We ran HSE06+D3 on TlBiS₂ (thallium bismuth sulfide) (R3̄m) and found that its magnetic moment per formula unit is 0.00 μB.
We ran r²SCAN on AgCaGe (C2/m) and found that its magnetic moment per formula unit is 0.00 μB.